Computed values

Q: What does DFT (r2SCAN) give for amorphous B40Mo31W19Ti10 (remark: a learned potential made the glass; this method failed its lab check)?
A: The thermal conductivity k at room temperature is 4.75 W/(m K), the electronic thermal conductivity at room temperature is 4.21 W/(m K) and the phononic thermal conductivity k_ph at room temperature is 0.54 W/(m K).

Q: What does DFT (r2SCAN) give for amorphous W80La20 (remark: a learned potential made the glass; the alloy has partly unmixed; this method failed its lab check)?
A: The thermal conductivity k at room temperature is 5.32 W/(m K), the electronic thermal conductivity at room temperature is 4.93 W/(m K) and the phononic thermal conductivity k_ph at room temperature is 0.38 W/(m K).

Task: estimate the DFT (r2SCAN) result for Ge₂₁Mo₇₉ metallic glass (remark: a learned potential made the glass; some cells are partly ordered; this method failed its lab check).
Answer: thermal conductivity k at room temperature 5.93 W/(m K), electronic thermal conductivity at room temperature 5.17 W/(m K) and phononic thermal conductivity k_ph at room temperature 0.76 W/(m K)